{"formula": "ZrS2/Mo0.75W0.25Te2 heterobilayer", "xc": "r²SCAN+rVV10 with HSE06 band edges", "remark": "unreliable, as it has next to no gap", "CBM of ZrS2 relative to Mo0.75W0.25Te2 [eV]": -1.166}